Calculated properties

| formula | symmetry | theory | remark | result |
|---|---|---|---|---|
| Y2FeAl5Ga | I4mm | MACE-MPA-0 (machine-learned potential) | - | cell volume V (18 atoms) 327.1 Å³; volume per atom 18.17 Å³ |
| Li₂CaGe | Fm-3m | DFT (LDA) | - | cell volume V (Z = 4) 268.6 Å³; volume per atom 16.79 Å³ |
| BaFe₂HfO₆ | R32 | PET-OMat-S (machine-learned potential) | not the ground state | cell volume V (hexagonal axes, Z = 3) 374.1 Å³; volume per atom 12.47 Å³ |
| CaPdMn | Imma | SevenNet-0 (machine-learned potential) | not the ground state | cell volume V 239.1 Å³; number of formula units Z 4 |
| NiF₃ (nickel trifluoride) | C2/c | r²SCAN+U | - | cell volume V 170.7 Å³; number of formula units Z 4; volume per atom 10.67 Å³ |
| RbTlCrF₄ | I-4m2 | r²SCAN+U | - | cell volume V (14 atoms) 273.0 Å³ |
| CaAuSb | Amm2 | AM05 | - | cell volume V 152.6 Å³; number of formula units Z 2 |
| Cs₃Bi₂Br₉ (cesium bismuth bromide) | P-3m1 | AM05 | - | cell volume V 576.9 Å³; number of formula units Z 1 |